compound; symmetry; method; volume [Å³ per atom]
SrMg3In; Fm-3m; r2SCAN; 26.8
FrFeF3; C2/m; r2SCAN+U; 17.8
Ta₂Mn₃Si; R-3m; OFR2; 13.0
BiSb2Se5; C2/m; r2SCAN+rVV10; 28.4
Zn6S2TeSe3; P1; PET-MAD-S 1.6 (machine-learned potential); 22.5
Nb₂FeSi₃; P6₃/mmc; r2SCAN; 13.1
CoFe2(AsO4)2(OH)2·4H2O; P21/c; r2SCAN+U; 9.5
LiPd₂Cu₉; P-3m1; HISS; 12.7